| crystal | space group | method | modulus of the Ti atomic spin moment with SO coupling [Bohr magnetons] | total spin mag. moment incl. SO coupling [μB per formula unit] |
|---|---|---|---|---|
| hexagonal TiRhSn | P6̄2m | r2SCAN meta-GGA | 0.46 | 0.32 |